Calculated properties

Mn6O7F5 (space group P1, No. 1)
functional: r2SCAN+U
effective density of valence states at 300 K: 3.3e+20 per cm³
distance to the next valence band of its spin: 0.14 eV
distance to the valence top of the other spin: 0.41 eV

Rb4Np3PuS8 (space group R-3m, No. 166)
functional: r2SCAN+rVV10
effective density of valence states at 300 K: 1.3e+20 per cm³
distance to the next valence band of its spin: 0.08 eV
distance to the valence top of the other spin: 0.19 eV

RbInUCl6 (space group P-31c, No. 163)
functional: r2SCAN+U
effective density of valence states at 300 K: 1.4e+20 per cm³
distance to the next valence band of its spin: 0.00 eV
distance to the valence top of the other spin: 0.43 eV

Sc6PuO12 (space group R-3)
functional: r2SCAN
effective density of valence states at 300 K: 7.5e+20 per cm³
distance to the next valence band of its spin: 0.66 eV
distance to the valence top of the other spin: 0.97 eV

RbCdRuBr6 (space group C2, No. 5)
functional: r2SCAN+rVV10
effective density of valence states at 300 K: 3.6e+20 per cm³
distance to the next valence band of its spin: 0.01 eV
distance to the valence top of the other spin: 0.33 eV

RbPuTe2 (space group P6_3/mmc, No. 194)
functional: r2SCAN+rVV10
effective density of valence states at 300 K: 1e+19 per cm³
distance to the next valence band of its spin: 0.00 eV
distance to the valence top of the other spin: 1.10 eV

Rb2LiVF6 (space group Fm-3m)
functional: r2SCAN+U
effective density of valence states at 300 K: 1.4e+21 per cm³
distance to the next valence band of its spin: 0.00 eV

Tl3Bi2CrSe6 (space group C2/m, No. 12)
functional: r2SCAN+rVV10
effective density of valence states at 300 K: 8.8e+18 per cm³
distance to the next valence band of its spin: 0.26 eV
distance to the valence top of the other spin: 0.03 eV

Sr2Cu3O4Cl2 (space group I4/mmm)
functional: r2SCAN
effective density of valence states at 300 K: 7.4e+19 per cm³
distance to the next valence band of its spin: 0.95 eV
distance to the valence top of the other spin: 0.48 eV

TiVF6 (space group Fm-3m, No. 225)
functional: r2SCAN+U
effective density of valence states at 300 K: 2.4e+21 per cm³
distance to the next valence band of its spin: 0.00 eV

Cs2MoCl6 (space group Fm-3m)
functional: r2SCAN+U+rVV10
effective density of valence states at 300 K: 2e+20 per cm³
distance to the next valence band of its spin: 0.13 eV
distance to the valence top of the other spin: 0.66 eV

NaCd2MoF8 (space group Cmmm, No. 65)
functional: r2SCAN+U
effective density of valence states at 300 K: 1e+21 per cm³
distance to the next valence band of its spin: 0.00 eV
distance to the valence top of the other spin: 2.15 eV